Simulation summary

| formula | symmetry | theory | Reuss bulk modulus at 300 K from a machine-learning interatomic potential [GPa] |
|---|---|---|---|
| Sc6Fe16Ga7 intermetallic | #225 | a learned potential, Reuss's bound at 300 K, on a structure that the potential relaxed and DFT didn't | 105.0 |